First-principles data

r2SCAN+rVV10 run on amorphous (SnO2)0.74(ZnO)0.17(GeO2)0.09 (remark: a learned potential made the glass) finished: S_vib at T = 300 K = 2.41 k_B per atom, energy of zero-point motion = 68.5 meV per atom
r2SCAN+rVV10 run on amorphous Si35B11C46H8 (at.%, 2.698 g/cm3) (remark: a learned potential made the glass) finished: S_vib at T = 300 K = 1.052 k_B per atom, energy of zero-point motion = 123 meV per atom
r2SCAN+rVV10 run on amorphous Hf0.5La0.39Zr0.11O1.475N0.22 (remark: a learned potential made the glass) finished: S_vib at T = 300 K = 2.73 k_B per atom, energy of zero-point motion = 60.4 meV per atom
r2SCAN+rVV10 run on amorphous (SiO2)0.667(K2O)0.2(P2O5)0.133 (remark: a learned potential made the glass) finished: S_vib at T = 300 K = 2.23 k_B per atom, energy of zero-point motion = 92.9 meV per atom
r2SCAN+rVV10 run on amorphous Si83Zr17 oxynitride with 16% N (remark: a learned potential made the glass) finished: S_vib at T = 300 K = 1.70 k_B per atom, energy of zero-point motion = 99.7 meV per atom
r2SCAN+rVV10 run on amorphous Si64C17N11O8 at 2.235 g/cm³ (remark: a learned potential made the glass) finished: S_vib at T = 300 K = 1.82 k_B per atom, energy of zero-point motion = 83.2 meV per atom
r2SCAN+rVV10 run on amorphous Si24C52O5H19 (2.405 g/cm3) (remark: a learned potential made the glass) finished: S_vib at T = 300 K = 0.980 k_B per atom, energy of zero-point motion = 157 meV per atom
r2SCAN+rVV10 run on amorphous Si0.94Sr0.06O0.48N0.974 (remark: a learned potential made the glass) finished: S_vib at T = 300 K = 1.41 k_B per atom, energy of zero-point motion = 107 meV per atom
r2SCAN+rVV10 run on amorphous (Al2O3)0.565(MgO)0.387(La2O3)0.048 (remark: a learned potential made the glass) finished: S_vib at T = 300 K = 1.74 k_B per atom, energy of zero-point motion = 85.0 meV per atom
r2SCAN+rVV10 run on amorphous Si0.61La0.39O1.381N0.283 (remark: a learned potential made the glass) finished: S_vib at T = 300 K = 2.15 k_B per atom, energy of zero-point motion = 86.0 meV per atom
r2SCAN+rVV10 run on amorphous Al65Hf19La16 oxide (remark: a learned potential made the glass) finished: S_vib at T = 300 K = 2.02 k_B per atom, energy of zero-point motion = 79.6 meV per atom
r2SCAN+rVV10 run on amorphous Ge20As26Se54 (remark: a learned potential made the glass) finished: S_vib at T = 300 K = 4.80 k_B per atom, energy of zero-point motion = 28.0 meV per atom
r2SCAN run on Fe65Si35 glass (remark: a learned potential made the glass) finished: S_vib at T = 300 K = 3.13 k_B per atom, energy of zero-point motion = 44.3 meV per atom
r2SCAN+rVV10 run on amorphous Pb38Nb32Bi30 oxide (remark: a learned potential made the glass) finished: S_vib at T = 300 K = 3.37 k_B per atom, energy of zero-point motion = 54.6 meV per atom
r2SCAN run on Ni66Si8B15P11 glass (remark: a learned potential made the glass) finished: S_vib at T = 300 K = 3.03 k_B per atom, energy of zero-point motion = 49.2 meV per atom
r2SCAN run on amorphous Ni62Mo15N23 (remark: a learned potential made the glass) finished: S_vib at T = 300 K = 3.20 k_B per atom, energy of zero-point motion = 48.8 meV per atom
r2SCAN+rVV10 run on amorphous Si28C57O10H5 (2.458 g/cm3) (remark: a learned potential made the glass) finished: S_vib at T = 300 K = 1.177 k_B per atom, energy of zero-point motion = 131 meV per atom
r2SCAN+rVV10 run on amorphous Ga13Te69Se18 (remark: a learned potential made the glass) finished: S_vib at T = 300 K = 5.75 k_B per atom, energy of zero-point motion = 19.7 meV per atom
r2SCAN+rVV10 run on amorphous (SiO2)0.87(MgO)0.13 (remark: a learned potential made the glass; the cells have voids) finished: S_vib at T = 300 K = 1.73 k_B per atom, energy of zero-point motion = 102 meV per atom
r2SCAN run on Mo68Ni18P14 glass (remark: a learned potential made the glass) finished: S_vib at T = 300 K = 3.70 k_B per atom, energy of zero-point motion = 36.1 meV per atom
r2SCAN+rVV10 run on amorphous Ge24Se62Te14 (remark: a learned potential made the glass) finished: S_vib at T = 300 K = 5.04 k_B per atom, energy of zero-point motion = 26.7 meV per atom
r2SCAN+rVV10 run on amorphous SiO0.959N0.694 (remark: a learned potential made the glass; the cells have voids) finished: S_vib at T = 300 K = 1.43 k_B per atom, energy of zero-point motion = 108 meV per atom
r2SCAN+rVV10 run on amorphous (Al2O3)0.342(HfO2)0.658 (remark: a learned potential made the glass) finished: S_vib at T = 300 K = 2.02 k_B per atom, energy of zero-point motion = 78.8 meV per atom
r2SCAN run on Zr61Si39 glass (remark: a learned potential made the glass) finished: S_vib at T = 300 K = 3.58 k_B per atom, energy of zero-point motion = 38.1 meV per atom